compound, symmetry, theory, g(EF) [per eV per atom]
Pt4Pd3W2, C2/m, r2SCAN, 0.40
BiHfCa, P4/nmm, r²SCAN+rVV10, 0.29
ZrSbS4, C2/m, r²SCAN+rVV10, 0.32
GdPdAl, Pnma, r2SCAN, 0.46
AlAgCa4, P4/mmm, r2SCAN, 0.86
Ga4CoCa2Ge2, I4/mmm, r2SCAN, 0.23
ZnRhSrSi2, I-4m2, r2SCAN, 0.52
AgMnLa2N, P4/mmm, r2SCAN, 0.75
ZnZrSc2, P4mm, r2SCAN, 0.87
AlGa3Pd4Sr2, P-4m2, r2SCAN, 0.50
Au5CuPd, Cmmm, r2SCAN, 0.31
GdRh3B, Pm-3m, r2SCAN, 0.44
TiCu4, Pnma, r2SCAN, 0.46
CoVSrAs2, I-4m2, r2SCAN, 0.45
Sc5ZnS8, F-43m, r2SCAN, 0.30
GaZnIrSc, F-43m, r2SCAN, 0.30
InMg2Ca6, P-3m1, r2SCAN, 0.94
PtPd3Mg4, R-3m, r2SCAN, 0.36
InZnCoLa2, P4/mmm, r2SCAN, 0.66
Bi4La5Sb, I4/m, r²SCAN+rVV10, 0.074
Nb2Te2S, P2_1/m, r2SCAN, 0.37
ZnIr2Ca8, Cm, r2SCAN, 0.57
Pd2Ni3V2, C2/m, r2SCAN, 0.68
Al3AgGd2, R-3m, r2SCAN, 0.49
SnNi2Sr, Pmma, r2SCAN, 0.78
MnCo10B3, Fm-3m, r2SCAN, 0.88
Nb14IrPd, Cmmm, r2SCAN, 0.91
Mn2AgRbBr8, P-3, r²SCAN+U+rVV10, 0.20
Zn2Ni3Ca2, C2/m, r2SCAN, 0.51
Sc5La, Cm, r2SCAN, 1.06
PdMg4La, Pmma, r2SCAN, 0.71
Al2Ag3Sr3, Pnma, r2SCAN, 0.56